Simulation summary

rubidium lithium titanium sulfide RbLi3TiS4 (space group R3m)
functional: r2SCANh
formation energy from the elements: -1.57 eV per atom

chalcopyrite copper gallium diselenide (space group I-42d)
functional: PET-OMAD-S (machine-learned potential)
remark: without LO-TO splitting
highest-frequency Γ mode without LO–TO splitting: 239 cm-1
experiment: highest zone-centre phonon = 273 cm⁻¹ (chalcopyrite, single crystal, E mode, Raman)